Within r²SCAN, Co2PdSn4 (R-3m) is found to have a formation energy relative to the convex hull of 97 meV per atom, an atomisation energy per atom of 3.85 eV atom⁻¹, a density of states at the Fermi energy of 0.53 per eV per atom, a band-structure Sommerfeld coefficient γ_band of 8.75 mJ/(mol K²), a density ρ of 8.82 g/cc and a formation energy with SOC of -0.045 eV atom⁻¹.
Ti6FeAl2 (P-62m) was studied in r²SCAN, where its formation energy relative to the convex hull equals 60 meV per atom, its atomisation energy per atom equals 4.68 eV atom⁻¹, its density of states at the Fermi energy equals 0.99 per eV per atom, its band-structure Sommerfeld coefficient γ_band equals 21.06 mJ/(mol K²) and its density ρ equals 4.55 g/cc.
Within r²SCAN, MoNi14Rh (Amm2) is found to have a formation energy relative to the convex hull of 78 meV per atom, an atomisation energy per atom of 4.72 eV atom⁻¹, a density of states at the Fermi energy of 1.15 per eV per atom, a band-structure Sommerfeld coefficient γ_band of 43.2 mJ/(mol K²) and a density ρ of 9.53 g/cc.
Sc2SiAs (Cmcm) was studied in r²SCAN, where its formation energy relative to the convex hull equals 31 meV per atom, its atomisation energy per atom equals 5.10 eV atom⁻¹, its density of states at the Fermi energy equals 0.30 per eV per atom, its band-structure Sommerfeld coefficient γ_band equals 2.84 mJ/(mol K²) and its density ρ equals 4.12 g/cc.
Within r²SCAN, NiPd2Cu6 (C2/m) is found to have a formation energy relative to the convex hull of 45 meV per atom, an atomisation energy per atom of 4.07 eV atom⁻¹, a density of states at the Fermi energy of 0.36 per eV per atom, a band-structure Sommerfeld coefficient γ_band of 7.56 mJ/(mol K²) and a density ρ of 9.90 g/cc.
Within r²SCAN, CuAl (Pm-3m) is found to have a formation energy relative to the convex hull of 69 meV per atom, an atomisation energy per atom of 3.91 eV atom⁻¹, a density of states at the Fermi energy of 0.26 per eV per atom, a band-structure Sommerfeld coefficient γ_band of 1.24 mJ/(mol K²) and a density ρ of 5.82 g/cc. In experiments on CuAl (body-centered orthorhombic), the density is 5.13 g/cm³.
Nd2RuOsP2O2 (P-4m2) was studied in r²SCAN (remark: 4f levels left out), where its formation energy relative to the convex hull equals 0.0 meV per atom, its density of states at the Fermi energy equals 0.23 per eV per atom, its band-structure Sommerfeld coefficient γ_band equals 4.40 mJ/(mol K²), its density ρ equals 8.32 g/cc and its formation energy with SOC equals -2.097 eV atom⁻¹.
Within r²SCAN, AuTeO4 (P21/c) is found to have a formation energy relative to the convex hull of 72 meV per atom, an atomisation energy per atom of 3.43 eV atom⁻¹, a density of states at the Fermi energy of 0.06 per eV per atom, a band-structure Sommerfeld coefficient γ_band of 0.84 mJ/(mol K²), a density ρ of 8.87 g/cc and a formation energy with SOC of -0.579 eV atom⁻¹.
Within r²SCAN, La3AuGe2 (Pnma) is found to have a formation energy relative to the convex hull of 63 meV per atom, an atomisation energy per atom of 4.73 eV atom⁻¹, a density of states at the Fermi energy of 0.48 per eV per atom, a band-structure Sommerfeld coefficient γ_band of 6.78 mJ/(mol K²), a density ρ of 7.50 g/cc and a formation energy with SOC of -0.911 eV atom⁻¹.
Within r²SCAN, CaPdZnGa (R3m) is found to have a formation energy relative to the convex hull of 77 meV per atom, an atomisation energy per atom of 3.19 eV atom⁻¹, a density of states at the Fermi energy of 0.51 per eV per atom, a band-structure Sommerfeld coefficient γ_band of 4.80 mJ/(mol K²) and a density ρ of 5.65 g/cc.
Within r²SCAN, Cu3Ag2Au3 (Immm) is found to have a formation energy relative to the convex hull of 43 meV per atom, an atomisation energy per atom of 3.48 eV atom⁻¹, a density of states at the Fermi energy of 0.27 per eV per atom, a band-structure Sommerfeld coefficient γ_band of 5.12 mJ/(mol K²), a density ρ of 13.58 g/cc and a formation energy with SOC of -0.025 eV atom⁻¹.
Y3AuTe2 (Fddd) was studied in r²SCAN+rVV10, where its formation energy relative to the convex hull equals 45 meV per atom, its atomisation energy per atom equals 4.99 eV atom⁻¹, its density of states at the Fermi energy equals 0.70 per eV per atom, its band-structure Sommerfeld coefficient γ_band equals 9.90 mJ/(mol K²), its density ρ equals 7.06 g/cc and its formation energy with SOC equals -1.362 eV atom⁻¹.
Ba4PBr2Cl (P2/m) was studied in r²SCAN+rVV10, where its formation energy relative to the convex hull equals 29 meV per atom, its atomisation energy per atom equals 4.05 eV atom⁻¹, its density of states at the Fermi energy equals 0.42 per eV per atom, its band-structure Sommerfeld coefficient γ_band equals 8.00 mJ/(mol K²) and its density ρ equals 4.67 g/cc.
Within r²SCAN+rVV10, SbTeSe3 (P21/m) is found to have a formation energy relative to the convex hull of 109 meV per atom, an atomisation energy per atom of 2.72 eV atom⁻¹, a density of states at the Fermi energy of 0.39 per eV per atom, a band-structure Sommerfeld coefficient γ_band of 4.60 mJ/(mol K²), a density ρ of 5.42 g/cc and a formation energy with SOC of -0.039 eV atom⁻¹.
Within r²SCAN, CaAuZnGa2 (Imm2) is found to have a formation energy relative to the convex hull of 4 meV per atom, an atomisation energy per atom of 3.06 eV atom⁻¹, a density of states at the Fermi energy of 0.36 per eV per atom, a band-structure Sommerfeld coefficient γ_band of 4.25 mJ/(mol K²), a density ρ of 7.50 g/cc and a formation energy with SOC of -0.540 eV atom⁻¹.
HfZn2Ga5 (C2/m) was studied in r²SCAN, where its formation energy relative to the convex hull equals 72 meV per atom, its atomisation energy per atom equals 3.08 eV atom⁻¹, its density of states at the Fermi energy equals 0.30 per eV per atom, its band-structure Sommerfeld coefficient γ_band equals 5.68 mJ/(mol K²), its density ρ equals 8.17 g/cc and its formation energy with SOC equals -0.138 eV atom⁻¹.
Within r²SCAN, Ti2CoNi9 (P4/mmm) is found to have a formation energy relative to the convex hull of 36 meV per atom, an atomisation energy per atom of 4.94 eV atom⁻¹, a density of states at the Fermi energy of 0.77 per eV per atom, a band-structure Sommerfeld coefficient γ_band of 22.0 mJ/(mol K²) and a density ρ of 8.46 g/cc.
AgPb2MnCl8 (P2/m) was studied in r²SCAN+U+rVV10, where its formation energy relative to the convex hull equals 74 meV per atom, its density of states at the Fermi energy equals 0.35 per eV per atom, its band-structure Sommerfeld coefficient γ_band equals 10.0 mJ/(mol K²), its density ρ equals 4.46 g/cc and its formation energy with SOC equals -1.104 eV atom⁻¹.
Within r²SCAN, VCr6Mn2 (C2/m) is found to have a formation energy relative to the convex hull of 273 meV per atom, an atomisation energy per atom of 3.34 eV atom⁻¹, a density of states at the Fermi energy of 0.62 per eV per atom, a band-structure Sommerfeld coefficient γ_band of 13.14 mJ/(mol K²) and a density ρ of 6.63 g/cc.
Within r²SCAN, IrAl3 (P42/mnm) is found to have a formation energy relative to the convex hull of 133 meV per atom, an atomisation energy per atom of 5.08 eV atom⁻¹, a density of states at the Fermi energy of 0.06 per eV per atom, a band-structure Sommerfeld coefficient γ_band of 0.56 mJ/(mol K²), a density ρ of 6.62 g/cc and a formation energy with SOC of -0.596 eV atom⁻¹.
Ce2AcPt4 (Immm) was studied in r²SCAN, where its formation energy relative to the convex hull equals 0.0 meV per atom, its atomisation energy per atom equals 6.09 eV atom⁻¹, its density of states at the Fermi energy equals 1.35 per eV per atom, its band-structure Sommerfeld coefficient γ_band equals 22.26 mJ/(mol K²), its density ρ equals 12.66 g/cc and its formation energy with SOC equals -1.163 eV atom⁻¹.
HfPd4Au4 (I4/mmm) was studied in r²SCAN, where its formation energy relative to the convex hull equals 0.0 meV per atom, its atomisation energy per atom equals 4.51 eV atom⁻¹, its density of states at the Fermi energy equals 0.20 per eV per atom, its band-structure Sommerfeld coefficient γ_band equals 4.32 mJ/(mol K²), its density ρ equals 15.59 g/cc and its formation energy with SOC equals -0.468 eV atom⁻¹.
Within r²SCAN, Ti5Ru4Pd (P4/mmm) is found to have a formation energy relative to the convex hull of 30 meV per atom, an atomisation energy per atom of 6.02 eV atom⁻¹, a density of states at the Fermi energy of 0.72 per eV per atom, a band-structure Sommerfeld coefficient γ_band of 17.0 mJ/(mol K²) and a density ρ of 8.51 g/cc.
Within r²SCAN, TaBe3 (R-3m) is found to have a formation energy relative to the convex hull of 0.0 meV per atom, an atomisation energy per atom of 5.10 eV atom⁻¹, a density of states at the Fermi energy of 0.25 per eV per atom, a band-structure Sommerfeld coefficient γ_band of 2.36 mJ/(mol K²), a density ρ of 8.32 g/cc and a formation energy with SOC of -0.265 eV atom⁻¹. In experiments on it, the density is 8.345 g/cm³ (X-ray density).
Within r²SCAN, Ca2MnIr2 (Immm) is found to have a formation energy relative to the convex hull of 0.0 meV per atom, an atomisation energy per atom of 4.78 eV atom⁻¹, a density of states at the Fermi energy of 0.46 per eV per atom, a band-structure Sommerfeld coefficient γ_band of 5.40 mJ/(mol K²), a density ρ of 8.33 g/cc and an atomization energy per atom with SOC of 4.48 eV atom⁻¹.
Zr5Mn4Ir (P4/mmm) was studied in r²SCAN, where its formation energy relative to the convex hull equals 141 meV per atom, its atomisation energy per atom equals 5.04 eV atom⁻¹, its density of states at the Fermi energy equals 0.83 per eV per atom, its band-structure Sommerfeld coefficient γ_band equals 19.6 mJ/(mol K²), its density ρ equals 7.73 g/cc and its formation energy with SOC equals -0.189 eV atom⁻¹.
Ta3B2As (P63/mmc) was studied in r²SCAN, where its formation energy relative to the convex hull equals 66 meV per atom, its atomisation energy per atom equals 7.26 eV atom⁻¹, its density of states at the Fermi energy equals 0.19 per eV per atom, its band-structure Sommerfeld coefficient γ_band equals 2.64 mJ/(mol K²), its density ρ equals 12.82 g/cc and its formation energy with SOC equals -0.742 eV atom⁻¹.
Ho6FeBi2 (P-62m) was studied in r²SCAN+rVV10, where its formation energy relative to the convex hull equals 0.0 meV per atom, its density of states at the Fermi energy equals 0.69 per eV per atom, its band-structure Sommerfeld coefficient γ_band equals 14.67 mJ/(mol K²), its density ρ equals 9.99 g/cc, its total magnetic moment μ_tot excluding 4f electrons equals 0.47 μB per formula unit and its formation energy with SOC equals -0.504 eV atom⁻¹.
Within r²SCAN, MgPd2Au8 (Immm) is found to have a formation energy relative to the convex hull of 74 meV per atom, an atomisation energy per atom of 3.55 eV atom⁻¹, a density of states at the Fermi energy of 0.33 per eV per atom, a band-structure Sommerfeld coefficient γ_band of 8.5 mJ/(mol K²), a density ρ of 15.54 g/cc and a formation energy with SOC of -0.160 eV atom⁻¹.
CaRh2Al9 (P6/mmm) was studied in r²SCAN, where its formation energy relative to the convex hull equals 58 meV per atom, its atomisation energy per atom equals 4.32 eV atom⁻¹, its density of states at the Fermi energy equals 0.13 per eV per atom, its band-structure Sommerfeld coefficient γ_band equals 3.7 mJ/(mol K²) and its density ρ equals 3.68 g/cc.
Within r²SCAN, CaFeGa4 (Pmma) is found to have a formation energy relative to the convex hull of 97 meV per atom, an atomisation energy per atom of 3.29 eV atom⁻¹, a density of states at the Fermi energy of 0.29 per eV per atom, a band-structure Sommerfeld coefficient γ_band of 4.14 mJ/(mol K²) and a density ρ of 5.93 g/cc.
CaGaF6 (Fm-3m) was studied in r²SCAN, where its formation energy relative to the convex hull equals 155 meV per atom, its atomisation energy per atom equals 4.17 eV atom⁻¹, its density of states at the Fermi energy equals 1.08 per eV per atom, its band-structure Sommerfeld coefficient γ_band equals 20.32 mJ/(mol K²) and its density ρ equals 2.65 g/cc.